r²SCAN with HSE06 band edges gives the tin vacancy (V_Sn) in inverse spinel Zn2SnO4 in No. 74 (remark: further charges may be stable) an ε(3−/4−) − E_v of 2.66 eV and an E_c − ε(3−/4−) of 0.16 eV. DFT-r2SCAN predicts that WRe2C2 in No. 194 has a B_0 of 416 GPa. r²SCAN+rVV10 gives Ag3IrBr7 in No. 8 a N_4d(E_F) of Ag in states/(eV·Ag atom) of 0.26, a N_5d(E_F) of Ir in states/(eV·Ir atom) of 0.52 and a N_4p(E_F) of Br in states/(eV·Br atom) of 0.30. r²SCAN with HSE06 band edges predicts that Cu vacancy in Cu2HgSnS4 in I-42m (in the growth that favours it most) has a formation energy with the Fermi level at midgap of 0.55 eV. r²SCAN with HSE06 band edges predicts that N on O's site in Sr9Cu2Zn4O14 in C2/m (site 4i at 0.08 0 0.59) has a spectral width of the emission at T = 300 K (h⁺ capture, initial q = -1) of 0.51 eV. DFT-r2SCAN gives PbLa2F8 in C2/m a computed E_g^dir (with SOC) of 5.39 eV. DFT-r2SCAN predicts that Ti12CO3N2 in No. 35 (external pressure of 2.5 GPa) has a cell volume per atom of 12.2 Å³ per atom. r²SCAN+U gives BiCoO(AsO4) in No. 2 a distance to the convex hull of 0.0 meV atom⁻¹, a crystal density of 6.56 g/cm3 and a formation enthalpy with spin-orbit coupling of -1.425 eV/atom. HSE06 + spin-orbit coupling gives NaCd4P3 in R-3m an intrinsic carrier conc. (T = 600 K) of 1.9e+16 per cm³ and an intrinsic carrier conc. (T = 900 K) of 3.4e+17 per cm³. DFT-r2SCAN gives MnSi3P3 in No. 4 a nearest-neighbour bond length d(Si–P) of 2.24 Å, a nearest-neighbour bond length d(Mn–P) of 2.28 Å and a nearest-neighbour bond length d(Mn–Si) of 2.32 Å. DFT-HSE06 predicts that SrAl4Te7 in Pmn21 has a computed lowest direct bandgap of 2.45 eV, a computed E_gap with SO coupling of 2.25 eV and a computed E_g^dir (with SOC) of 2.25 eV. r²SCAN+rVV10 gives NH4VO2(HPO4) in No. 29 a shear elastic modulus of 17.1 GPa, a Young's modulus E of 44.5 GPa, a Poisson's ratio of 0.30, a crystal density of 2.47 g/cm3, a B of 35.2 GPa and an A^U of 1.1. HSE03 gives FeSbO4 in No. 109 a computed smallest direct gap of 2.875 eV and a largest local magnetic moment (spin contribution) of 4.165 μB. r²SCAN shifted to the HSE06 gap predicts that Li3DyP2 in No. 164 (remark: 4f levels left out) has a computed absorption onset relative to the band gap of 1.01 eV, a direct absorption onset at α = 10 μm⁻¹ of 1.98 eV, an α at 589 nm (direct transitions only) of 16 per μm and a theoretical maximum power conversion efficiency of a 0.5 μm thick solar cell from direct absorption of 8.4 %. r²SCAN+rVV10 predicts that hexagonal NiSe in No. 194 has a magnetic moment of 0.00 μB/atom. r²SCAN+rVV10 gives RbKAuAs in Ama2 an As 4s orbital occupancy per atom of 1.8, a VBM-referenced center of mass of the occupied As 4s partial DOS of -9.94 eV, an As 4p orbital occupancy per atom of 4.4 and a VBM-referenced center of mass of the occupied As 4p partial DOS of -1.60 eV.